First-principles data

[r²SCAN+rVV10] Ga₄GeSb₂Se in #121: S_vib(50 K) = 41.6 J/(mol K), S_vib(100 K) = 110.4 J/(mol K), S_vib(200 K) = 220.0 J/(mol K), S_vib(298 K) = 293.6 J/(mol K), S_vib(600 K) = 428.8 J/(mol K), S_vib(1000 K) = 529.6 J/(mol K)
[r2SCAN] Al₅La₃S₁₂ in #230: S_vib(50 K) = 38 J/(mol K), S_vib(100 K) = 144 J/(mol K), S_vib(200 K) = 360 J/(mol K), S_vib(298 K) = 526 J/(mol K), S_vib(600 K) = 852 J/(mol K), S_vib(1000 K) = 1100 J/(mol K)
[r2SCAN] AsCuOSe in #4: S_vib(50 K) = 22.4 J/(mol K), S_vib(100 K) = 54.8 J/(mol K), S_vib(200 K) = 102.8 J/(mol K), S_vib(298 K) = 136.4 J/(mol K), S_vib(600 K) = 201.6 J/(mol K), S_vib(1000 K) = 251.2 J/(mol K)
[r2SCAN] Ac₃Ga₅O₁₄Pb in #150: S_vib(50 K) = 55 J/(mol K), S_vib(100 K) = 166 J/(mol K), S_vib(200 K) = 368 J/(mol K), S_vib(298 K) = 534 J/(mol K), S_vib(600 K) = 881 J/(mol K), S_vib(1000 K) = 1162 J/(mol K)
[r²SCAN+rVV10] AlSe in #194: S_vib(50 K) = 7.8 J/(mol K), S_vib(100 K) = 21.0 J/(mol K), S_vib(200 K) = 43.8 J/(mol K), S_vib(298 K) = 60.8 J/(mol K), S_vib(600 K) = 93.6 J/(mol K), S_vib(1000 K) = 118.6 J/(mol K)
[r²SCAN+rVV10] Ga₄MnSe₈Zn in #81: S_vib(50 K) = 66 J/(mol K), S_vib(100 K) = 183 J/(mol K), S_vib(200 K) = 371 J/(mol K), S_vib(298 K) = 498 J/(mol K), S_vib(600 K) = 735 J/(mol K), S_vib(1000 K) = 911 J/(mol K)
[r²SCAN+rVV10] AuBiO₂ in #11: S_vib(50 K) = 20.0 J/(mol K), S_vib(100 K) = 48.0 J/(mol K), S_vib(200 K) = 91.6 J/(mol K), S_vib(298 K) = 123.2 J/(mol K), S_vib(600 K) = 187.2 J/(mol K), S_vib(1000 K) = 236.8 J/(mol K)
[r2SCAN] CaGe(PO4)2 in C2/c: S_vib(50 K) = 7 J/(mol K), S_vib(100 K) = 37 J/(mol K), S_vib(200 K) = 110 J/(mol K), S_vib(298 K) = 178 J/(mol K), S_vib(600 K) = 336 J/(mol K), S_vib(1000 K) = 475 J/(mol K)
[r²SCAN+rVV10] GaI₄Tl in #14: S_vib(50 K) = 99.6 J/(mol K), S_vib(100 K) = 179.4 J/(mol K), S_vib(200 K) = 274.2 J/(mol K), S_vib(298 K) = 332.4 J/(mol K), S_vib(600 K) = 435.6 J/(mol K), S_vib(1000 K) = 511.8 J/(mol K)
[r²SCAN+rVV10] BaMgS2 in Pmmn: S_vib(50 K) = 14.0 J/(mol K), S_vib(100 K) = 42.4 J/(mol K), S_vib(200 K) = 92.4 J/(mol K), S_vib(298 K) = 127.6 J/(mol K), S_vib(600 K) = 194.4 J/(mol K), S_vib(1000 K) = 244.8 J/(mol K)
[r²SCAN+rVV10] AsGeInS in #156: S_vib(50 K) = 21.6 J/(mol K), S_vib(100 K) = 52.8 J/(mol K), S_vib(200 K) = 103.6 J/(mol K), S_vib(298 K) = 139.2 J/(mol K), S_vib(600 K) = 206.0 J/(mol K), S_vib(1000 K) = 256.4 J/(mol K)
[r2SCAN] Hf₂O₁₂P₃Rb in #167: S_vib(50 K) = 38 J/(mol K), S_vib(100 K) = 110 J/(mol K), S_vib(200 K) = 241 J/(mol K), S_vib(298 K) = 349 J/(mol K), S_vib(600 K) = 594 J/(mol K), S_vib(1000 K) = 803 J/(mol K)